Computed values

ScAu2Zn [P4/mmm] was studied in r²SCAN, where its volume-normalized absorption cross section of a small nanosphere in water (400–700 nm) equals 20 μm²/μm³ and its volume-normalized absorption cross section of a small nanosphere in water (700–1350 nm) equals 4.9 μm²/μm³.
A H–Sn defect pair (H<sub>i</sub>–Sn<sub>Ge</sub>) in zinc-blende Si<sub>0.5</sub>Ge<sub>0.5</sub> (an ordered alloy) was studied in r²SCAN (remark: Sn_Ge–H_i(+1) can rearrange into a lower defect), where its transition level (-/+) above E<sub>v</sub> equals 0.25 eV.
Within r²SCAN, Zn<sub>6</sub>Ag<sub>5</sub>Mg [Immm, orthorhombic] is found to have a ΔE<sub>f</sub> of -0.04 eV/atom.
Within r²SCAN, Ag<sub>2</sub>SeO<sub>4</sub> [I-42m, tetragonal] is found to have a zz component of the Ag electric-field-gradient tensor in its principal axis system of 13.2 ×10²¹ V/m², a silver electric field gradient (EFG) asymmetry parameter of 0.00, a zz component of the Se electric-field-gradient tensor in its principal axis system of 0.21 ×10²¹ V/m², a selenium electric field gradient (EFG) asymmetry parameter of 0.00, a zz component of the O electric-field-gradient tensor in its principal axis system of 16.9 ×10²¹ V/m² and an oxygen electric field gradient (EFG) asymmetry parameter of 0.35.
Within MACE-MPA-0 (machine-learned potential), BaAl2ZrO6 [P4/mmm] is found to have an atomic volume of 10.9 Å^3/atom.
Within r2SCAN+SOC, free carriers (electrons) in SbO<sub>5</sub>As [P2<sub>1</sub>2<sub>1</sub>2<sub>1</sub>, orthorhombic] is found to have a highest power factor normalised by the relaxation time at 300 K of 2.7 ×10¹⁰ W/(m K² s), a highest power factor normalised by the relaxation time at 600 K of 7.4 ×10¹⁰ W/(m K² s) and a highest power factor normalised by the relaxation time at 900 K of 13 ×10¹⁰ W/(m K² s).
Tc<sub>2</sub>O<sub>2</sub>F<sub>3</sub> [C2/c, monoclinic] was studied in HSE, where its calculated band gap equals 1.19 eV.
Within r²SCAN, YAlIrO6 [P-31c] is found to have a 298 K rms displacement ⟨u_c²⟩^(1/2) of yttrium atoms of 0.062 Å, an rms vibrational amplitude of yttrium in a direction perpendicular to c at 298 K of 0.076 Å, a 298 K rms displacement ⟨u_c²⟩^(1/2) of aluminum atoms of 0.074 Å, an rms vibrational amplitude of aluminum in a direction perpendicular to c at 298 K of 0.061 Å, a 298 K rms displacement ⟨u_c²⟩^(1/2) of iridium atoms of 0.062 Å and an rms vibrational amplitude of iridium in a direction perpendicular to c at 298 K of 0.051 Å.